Computed values

* Cs2TlInSb2 (P-1, triclinic): r2SCAN+rVV10 unit cell volume 466.4 Å³, number of formula units Z 2
* IrPdCo2Si2 (P4mm, tetragonal): HSE06 (remark: doubtful) cell volume 77.18 Å³, number of atoms in the cell 6, volume per atom 12.86 Å³
* Rb2LiLuCl6 (Fm-3m, cubic): PBE unit cell volume (40 atoms) 1120 Å³
* FeAu2Ni (P4/mmm, tetragonal): EAM (force field) (remark: not the ground state) cell volume V (Z = 1) 56.48 Å³
* half-Heusler MnNiSb (F-43m): r²SCAN cell volume V (12 atoms) 204.7 Å³
* Ra3Er4O9 (R3): r²SCAN unit cell volume (hexagonal axes) 815.0 Å³, number of formula units Z 3
* MgCr(O2)(PO4) (C2/m): r2SCAN+U unit cell volume 387.7 Å³, number of formula units Z 4
* MgCd3Te4 (Cc, monoclinic): PET-OMat-S (machine-learned potential) unit-cell volume 1148 Å³, number of formula units Z 4
* SnSSe (P21/m): r2SCAN+D3(BJ) unit cell volume (6 atoms) 148.3 Å³
* Pt (Fm-3m, cubic): GFN1-xTB (tight binding) cell volume 69.25 Å³, number of atoms in the cell 4
* NiSiS2Se (C2/m): rev-vdW-DF2 unit cell volume 412.0 Å³, number of formula units Z 4, volume per atom 20.60 Å³
* FeCo (Pm-3m, cubic): MACE-MPA-0 (machine-learned potential) volume of the unit cell (2 atoms) 23.32 Å³
* AlBP2 (R3m, rhombohedral): LDA cell volume V (hexagonal axes, 12 atoms) 185.8 Å³
* Sc6Zr2O (P-3m1): r²SCAN cell volume 193.1 Å³, number of formula units Z 1
* CuAs3O8 (C2/m, monoclinic): HSE12s (remark: doubtful: it relaxed to a cell whose proportions differ from the given one's by over 8%) cell volume (24 atoms) 339.0 Å³
* Mn8Si (I4/mmm, tetragonal): r2SCAN+rVV10 volume of the conventional unit cell 189.0 Å³, number of atoms in the cell 18